DFT (r2SCAN) gives BaLa5Ga3 (P4bm) a unit cell volume of 2437 Å³, a number of atoms in the cell of 72 and a volume per atom of 33.85 Å³. DFT (r2SCAN) gives RbLiLu2O4 (R3m, No. 160) a conventional cell volume (hexagonal axes) of 344.6 Å³ and a number of formula units Z of 3.